CaFeBN [P4/nmm, No. 129] by r²SCAN → nearest neighbours (B–N) 1.37 Å, nearest neighbours (Fe–B) 2.25 Å, nearest neighbours (Ca–N) 2.45 Å
Zr5InBi3 [P63/mcm] by r²SCAN → nearest neighbours (Zr–In) 2.91 Å, nearest neighbours (Zr–Zr) 2.99 Å, nearest neighbours (Zr–Bi) 3.02 Å
Ba5PdAg2 [C2/c, No. 15] by r²SCAN → nearest neighbours (Ba–Pd) 3.12 Å, nearest neighbours (Ba–Ag) 3.40 Å
CrPdPt6 [P4/mmm, No. 123] by r²SCAN → nearest neighbours (Cr–Pt) 2.73 Å, nearest neighbours (Pt–Pt) 2.73 Å, nearest neighbours (Pd–Pt) 2.76 Å